* Y6Cu5Zn (space group No. 65): r²SCAN plasma frequency 4.26 eV, root-mean-square Fermi velocity 5.29 ×10⁵ m/s, ρ0 × λ 14.9 ×10⁻¹⁶ Ω m², ωp,min 4.08 eV, largest principal value of ωp 4.41 eV, electrical resistivity times electron mean free path (ρ·λ) for transport along the best axis 14.0 ×10⁻¹⁶ Ω m²
* NaCdAs (space group Pnma): r²SCAN compression modulus 45 GPa
* Li4TiF7 (space group Imm2): r2SCAN+U depth of the opposite-spin VBM below the overall VBM 4.39 eV, absolute difference between majority- and minority-spin CBM energies 0.68 eV
* C8H6Cl3NO (space group No. 7): r2SCAN+rVV10 second-order elastic constant C46 1.8 GPa
* LaYRh2Ge4 (space group No. 12): HISS average DOS within approximately ±0.4 eV of the Fermi level 0.285 states/eV per atom
* Cu2CdGeTeS3 (space group Cm): HSE06 + SOC undoped Seebeck coefficient at 600 K -603 uV/K, undoped Seebeck coefficient at 900 K -395 uV/K
* YbAuBi (space group P63mc), electrons: r2SCAN + SOC (remark: The undoped crystal's own electrons and holes change the coefficient by 10 μV/K or more up to 10²¹ per cm³ at 300 K, up to 10²¹ at 600 K and up to 10²¹ at 900 K, and the second set's often at heavier doping and lower temperature too. Those values hang on the overlap, and on giving electrons and holes the same relaxation time. r2SCAN can close a real gap) 300 K Seebeck coefficient when doped to 1e+18 carriers per cubic centimeter -87 uV/K, 300 K Seebeck coefficient when doped to 1e+19 carriers per cubic centimeter -87 uV/K, 300 K Seebeck coefficient when doped to 1e+20 carriers per cubic centimeter -86 uV/K, 300 K Seebeck coefficient when doped to 1e+21 carriers per cubic centimeter -68 uV/K
* P42/mnm RuO2(110)/Fm-3m InTe(100) interface: r2SCAN+rVV10 interfacial work of separation 1.29 J/m², smallest cross-interface atomic separation 2.07 Å, contact potential difference Φ(RuO2) − Φ(InTe) 1.11 eV
* tetragonal Ca3Mn2Ge3O12 garnet, absolute temperature 600 K: r2SCAN+U κ_lat 2.1 W/(m K), lattice contribution to thermal conductivity in the isotopically pure limit 2.1 W/(m K), phonon thermal conductivity for a grain size of 100 nm 1.9 W/(m K), lattice thermal diffusivity (D_lat) 0.65 mm²/s, volumetric specific heat at constant volume 3.25 MJ/(m³ K), anharmonic linewidth/frequency (heat-capacity-weighted, %) 4.5
* BaZn2Si2O7 (space group No. 63): r²SCAN electron effective mass 0.43 m₀
* CaAg2SiSe4 (space group No. 23), point defect V_Ag: r2SCAN+rVV10 with HSE06 band edges (remark: Its formation energy is below zero at every Fermi level, so either the crystal takes up this defect in bulk, or a competing phase that would limit it isn't listed) charge-state transition level (−/0) referenced to the VBM 0.02 eV, charge-state transition level (−/0) under the CBM 0.78 eV
* CoPtAl2 (space group No. 225): r²SCAN relative change in magnetic moment per unit volumetric strain, (dM/M)/(dV/V) 0.88, hydrostatic bulk modulus 182 GPa